Formula & Space group & System & Theory & Remark & Result \\
\hline
C20H19N & P-1 & - & r2SCAN+rVV10 & - & electrons per atom (filled shells, C 2p) 2.9; band centre from the valence band top (filled shells, C 2p) -4.56 eV; electrons per atom (filled shells, H 1s) 0.7; band centre from the valence band top (filled shells, H 1s) -5.32 eV; electrons per atom (filled shells, N 2p) 3.6; band centre from the valence band top (filled shells, N 2p) -3.21 eV \\
Sc$_{6}$CoSb$_{2}$ & P$\bar{6}$2m, no. 189 & - & r²SCAN & - & net magnetic moment 0.37 μB/atom \\
AgMg$_{2}$InTe$_{4}$ & I$\bar{4}$2m, no. 121 & positive charge carriers (holes) & HSE06 + spin-orbit coupling & - & Seebeck coefficient at 300 K (doping 1e+18 per cm³) 501 μV/K; Seebeck coefficient at 300 K (doping 1e+19 per cm³) 305 μV/K; Seebeck coefficient at 300 K (doping 1e+20 per cm³) 132 μV/K; Seebeck coefficient at 300 K (doping 1e+21 per cm³) 38 μV/K \\
NaB3O5 & Pna21 & - & HSE & - & computed band gap 7.97 eV \\
NaPuWO4(SeO4) & I-4 & - & r²SCAN & - & effective density of valence states at 300 K 1.2e+21 per cm³; distance to the next valence band of its spin 0.17 eV \\
Mg$_{2}$Zn$_{3}$CdS$_{2}$Se$_{4}$ & P1, no. 1 & -3% equibiaxial strain in (100) & WC & - & computed smallest direct gap 1.777 eV \\
Tl$_{2}$NiRh$_{3}$F$_{12}$ & R$\bar{3}$m, no. 166 & - & r2SCAN+U & - & spin polarisation of current -100 % \\
InGaS3 & Cmc21 & F on S's site, site 4a at 0 0.4 0.69 & r2SCAN+rVV10 with HSE06 band edges & - & unpaired electrons (charge +1) 0.00; unpaired electrons (charge 0) 1; unpaired electrons (charge -1) 0.00 \\
SrSeO3 & P21/m & - & r²SCAN & - & electron mass (at 5° from the normal to the bc plane) 1.1 m_e; electron mass (along b) 1.7 m_e; electron mass (at 5° from c) 3.7 m_e \\
CaPt$_{4}$Sn$_{2}$ & P4$_{2}$/mnm, no. 136 & - & r²SCAN & - & volume 19.4 Å³/atom \\
monoclinic HfS$_{3}$(001) with an orthorhombic ScAlO$_{3}$(001) overlayer & - & - & r2SCAN+rVV10 & - & work of separation 0.425 J/m²; shortest distance across 2.94 Å; interface dipole 0.825 eV \\
TiN & - & - & GGA-PBEsol & - & density of states within about 0.2 eV of the Fermi level 0.401 states/eV per atom; mean Fermi velocity 7.327 10⁵ m/s \\
SiSF$_{8}$ & R3, no. 146 & - & r2SCAN+rVV10 & - & volume 14.2 Å³/atom \\
ZrPt$_{2}$Ag & P4/mmm, no. 123 & - & r²SCAN & - & absorption of a small sphere in water (400 to 700 nm) 10 μm²/μm³; absorption of a small sphere in water (700 to 1350 nm) 5.8 μm²/μm³ \\
NiGaSn & F-43m & - & r²SCAN & - & density of states within about 0.2 eV of the Fermi level 0.320 states/eV per atom; mean Fermi velocity 10.21 10⁵ m/s; shear modulus (Hill average) 44.57 GPa; Young's modulus (Hill average) 117.4 GPa; elastic constant C11 164.9 GPa; elastic constant C12 77.72 GPa \\
CaYNi$_{4}$ & F$\bar{4}$3m, no. 216 & - & r²SCAN & - & formation energy -0.24 eV/atom \\
TaAuZn & P4/nmm, no. 129 & - & r²SCAN & - & unscreened plasma energy of free electrons 6.50 eV; least unscreened plasma energy over polarisations 4.96 eV; lowest plasmon 13.96 eV; plasmonic quality −ε1/ε2 at 633 nm 0.47; sunlight absorbed by an opaque piece 34 %; daylight through a 10 nm film 20 % \\
PdSe$_{2}$O$_{5}$ & C2/c, no. 15 & Cu$_{\mathrm{i}}$ & r2SCAN+rVV10 with HSE06 band edges & further charges may be stable & transition level above valence band (+1/0) 2.01 eV; transition level below conduction band (+1/0) 0.85 eV \\
LaNiRh & Imma & - & r²SCAN & - & mean Bader basin volume (La) 19.3 Å³; mean Bader basin volume (Ni) 14.2 Å³; mean Bader basin volume (Rh) 18.6 Å³ \\
LaPtSb & F$\bar{4}$3m, no. 216 & - & DFT-LDA & - & volume 25.2 Å³/atom \\
Ni12Be5AlSi6 & P3 & (0001) surface, no spin & r²SCAN & - & surface energy 2.12 J/m2 \\
Bi$_{2}$GeO$_{5}$ & C2/c, no. 15 & - & r2SCAN + spin-orbit coupling & - & valence spin splitting 0.00 meV; valence spin splitting coefficient α 0.00 eV Å; conduction spin splitting 0.00 meV; conduction spin splitting coefficient α 0.00 eV Å \\
LiCNS & Pnma, no. 62 & - & vdW-DF3-opt2 & - & computed band gap 3.63 eV \\
Au$_{7}$Cu & I4/mmm, no. 139 & - & LDA (VWN) & - & computed band gap 0.00 eV \\